First-principles data

Formula	Space group	Case	Method	Remark	Result
As2SO6	P21212	Sn on As's site	HSE06 hybrid DFT	-	(0/+) defect level above the top of the valence band 1.51 eV; donor ionization energy (0/+) 4.29 eV; acceptor ionization energy (-/0) 1.85 eV; (-/0) defect level below the bottom of the conduction band 3.94 eV
HfZrO4 (hafnium zirconium oxide)	Pc, No. 7	La_Hf-W_Hf, ordered mixed crystal	HSE06 hybrid DFT	-	(2-/-) defect level above the top of the valence band 4.78 eV; (2-/-) defect level below the bottom of the conduction band 0.80 eV
V2O9Se2	P2_1/c, No. 14	N_O center, 4e site (0.06, 0.54, 0.84)	r2SCAN+rVV10 with HSE06 band edges	further charges may be stable	(2+/3+) defect level above the top of the valence band 0.27 eV; (2+/3+) defect level below the bottom of the conduction band 3.03 eV; (+/2+) defect level above the top of the valence band 1.56 eV; (+/2+) defect level below the bottom of the conduction band 1.74 eV; (-/+) defect level above the top of the valence band 1.91 eV; (-/+) defect level below the bottom of the conduction band 1.39 eV
ScTeO3F	Pnna, No. 52	N_O center, 8e site (0.05, 0.16, 0.35)	r2SCAN with HSE06 band edges	-	acceptor ionization energy (-/0) 1.69 eV; (-/0) defect level below the bottom of the conduction band 2.91 eV
θ-Al2O3	C2/m, No. 12	N_O-V_O	r2SCAN meta-GGA	-	(-/+) defect level above the top of the valence band 3.09 eV
Cu10Te4S13	Cm	Nb on Te's site, site 2a at 0.7 0 0.47	HSE06 hybrid DFT	further charges may be stable	(0/+) defect level above the top of the valence band 1.18 eV; donor ionization energy (0/+) 0.07 eV
AgHg2AlTe4 (silver mercury aluminum telluride)	I-42m, No. 121	N_Te center	r2SCAN+rVV10 with HSE06 band edges	-	acceptor ionization energy (-/0) 0.02 eV; (-/0) defect level below the bottom of the conduction band 0.95 eV
wolframite-type GaTaO4	P2/c	Ta vacancy	r2SCAN with HSE06 band edges	further charges may be stable	(2+/3+) defect level above the top of the valence band 0.98 eV; (2+/3+) defect level below the bottom of the conduction band 4.17 eV; (0/2+) defect level above the top of the valence band 1.26 eV; (0/2+) defect level below the bottom of the conduction band 3.88 eV; acceptor ionization energy (-/0) 2.04 eV; (-/0) defect level below the bottom of the conduction band 3.11 eV
a-La18.18O63.64Si18.18	-	O_i center, ⟨…⟩ over sites	r2SCAN meta-GGA	the same calculation in HSE06 failed its lab check; a learned potential made the glass	acceptor ionization energy (-/0) 1.66 eV; (2-/-) defect level above the top of the valence band 0.97 eV; (2-/0) defect level above the top of the valence band 1.31 eV
Dy2O3 (dysprosium oxide)	Ia-3, No. 206	Dy_i center	HSE06 hybrid DFT	4f levels left out	acceptor ionization energy (-/0) 5.16 eV; (-/0) defect level below the bottom of the conduction band 0.32 eV
Na2K4Si6O15	C2/c, No. 15	H_i center	HSE06 hybrid DFT	-	(-/+) defect level above the top of the valence band 4.49 eV; (-/+) defect level below the bottom of the conduction band 1.50 eV
Rb2Hg3S4 (rubidium mercury sulfide)	Ibam, No. 72	S_i center	DD-RSH-CAM	-	(0/2+) defect level above the top of the valence band 1.39 eV; (0/2+) defect level below the bottom of the conduction band 2.00 eV; (2-/0) defect level above the top of the valence band 3.00 eV; (2-/0) defect level below the bottom of the conduction band 0.39 eV
Sr2ZnS3 (strontium zinc sulfide)	Pnma, No. 62	Zn_S center, Wyckoff 4c, x = 0.01, y = 0.25, z = 0.4	HSE06 hybrid DFT	-	(+/2+) defect level above the top of the valence band 1.54 eV; (+/2+) defect level below the bottom of the conduction band 1.84 eV; (0/+) defect level above the top of the valence band 1.99 eV; donor ionization energy (0/+) 1.38 eV; acceptor ionization energy (-/0) 2.84 eV; (-/0) defect level below the bottom of the conduction band 0.54 eV
Ba2CaC6O6N6	R-3	O vacancy	DD-RSH-CAM	further charges may be stable	(2-/-) defect level above the top of the valence band 7.35 eV; (2-/-) defect level below the bottom of the conduction band 0.46 eV
MoW2Se2S4	P-6m2, No. 187	F_Se center	HSE06 hybrid DFT	-	(0/+) defect level above the top of the valence band 0.98 eV; donor ionization energy (0/+) 0.49 eV
Mg3WN4 (magnesium tungsten nitride)	Pmn2_1, No. 31	W_Mg center, 4b position, fractional coordinates 0.25, 0.33, 0.5	r2SCAN with HSE06 band edges	-	(3+/4+) defect level above the top of the valence band 0.97 eV; (3+/4+) defect level below the bottom of the conduction band 3.86 eV; (2+/3+) defect level above the top of the valence band 1.70 eV; (2+/3+) defect level below the bottom of the conduction band 3.13 eV; (+/2+) defect level above the top of the valence band 2.21 eV; (+/2+) defect level below the bottom of the conduction band 2.62 eV
δ-GeS2	I41/acd	S on Ge's site	HSE06 hybrid DFT	-	(+/2+) defect level above the top of the valence band 0.58 eV; (+/2+) defect level below the bottom of the conduction band 2.78 eV; (0/+) defect level above the top of the valence band 1.11 eV; donor ionization energy (0/+) 2.24 eV; acceptor ionization energy (-/0) 2.03 eV; (-/0) defect level below the bottom of the conduction band 1.33 eV
CuAlS2 (copper aluminum sulfide)	P-4m2, No. 115	Al_i center	HSE06 hybrid DFT	further charges may be stable	(-/+) defect level above the top of the valence band 2.23 eV; (-/+) defect level below the bottom of the conduction band 0.53 eV
Li2MgSi (lithium magnesium silicide)	P-43m, No. 215	V_Li center, 1a position with (x, y, z) = (0, 0, 0)	r2SCAN with HSE06 band edges	Its formation energy is below zero at every Fermi level, so either the crystal takes up this defect in bulk, or a competing phase that would limit it isn't listed	acceptor ionization energy (-/0) 0.01 eV; (-/0) defect level below the bottom of the conduction band 0.49 eV
stannite GaZn2CuSe4	I-42m, No. 121	F_Se center	HSE06 hybrid DFT	-	(-/+) defect level above the top of the valence band 1.45 eV; (-/+) defect level below the bottom of the conduction band 0.35 eV
chalcopyrite GaAgTe2	-	Mg_Ga center	HSE06 hybrid DFT	-	acceptor ionization energy (-/0) 0.03 eV; (-/0) defect level below the bottom of the conduction band 1.24 eV
MgHg2Se3 (magnesium mercury selenide)	Imm2, No. 44	N_Se center, 2b position, fractional coordinates 0, 0.5, 0.27	r2SCAN+rVV10 with HSE06 band edges	further charges may be stable	(2+/3+) defect level above the top of the valence band 0.01 eV; (2+/3+) defect level below the bottom of the conduction band 0.96 eV; (-/2+) defect level above the top of the valence band 0.10 eV; (-/2+) defect level below the bottom of the conduction band 0.87 eV
C-type Y2O3	-	Zr_Y-H_i	r2SCAN meta-GGA	-	(0/2+) defect level above the top of the valence band 2.39 eV; acceptor ionization energy (-/0) 4.47 eV; (2-/-) defect level above the top of the valence band 4.80 eV
In2AlSb3	I-4m2	Mg on In's site	HSE06 hybrid DFT	-	acceptor ionization energy (-/0) 0.02 eV; (-/0) defect level below the bottom of the conduction band 0.91 eV
BeCN2	I-4m2, No. 119	Fe_Be center	r2SCAN with HSE06 band edges	further charges may be stable	(0/+) defect level above the top of the valence band 1.27 eV; donor ionization energy (0/+) 3.73 eV; acceptor ionization energy (-/0) 3.44 eV; (-/0) defect level below the bottom of the conduction band 1.57 eV; (2-/-) defect level above the top of the valence band 4.72 eV; (2-/-) defect level below the bottom of the conduction band 0.28 eV
CrVO4-type InPO4	-	Mg_In center	DD-RSH-CAM	further charges may be stable	acceptor ionization energy (-/0) 2.24 eV; (-/0) defect level below the bottom of the conduction band 4.38 eV
rutile SnO2	P42/mnm	In on Sn's site next to N on O's site	r2SCAN meta-GGA	In_Sn–N_O(+4) may not be converged	(3+/4+) defect level above the top of the valence band 0.26 eV
Li2PtI6O18	P3, No. 143	V_Li center, Wyckoff position 1b at (1/3, 2/3, 0.45)	r2SCAN with HSE06 band edges	further charges may be stable	acceptor ionization energy (-/0) 0.65 eV; (-/0) defect level below the bottom of the conduction band 2.89 eV
HfO2	Pca21	Ti on Hf's site next to a vacancy of Hf	r2SCAN meta-GGA	the host may rearrange around Ti_Hf–v_Hf(-1); Ti_Hf–v_Hf can rearrange into a lower defect	(2-/-) defect level above the top of the valence band 1.07 eV
Ba2HfO4	I4/mmm	Al on Hf's site	r2SCAN with HSE06 band edges	further charges may be stable	acceptor ionization energy (-/0) 1.09 eV; (-/0) defect level below the bottom of the conduction band 3.77 eV
SrHfO3 (strontium hafnium oxide)	Pnma, No. 62	H_i center	DD-RSH-CAM	-	(-/+) defect level above the top of the valence band 5.18 eV; (-/+) defect level below the bottom of the conduction band 2.02 eV
SrSnS3 (strontium tin sulfide)	Pnma, No. 62	S_i center	r2SCAN with HSE06 band edges	-	(0/2+) defect level above the top of the valence band 0.60 eV; (0/2+) defect level below the bottom of the conduction band 1.01 eV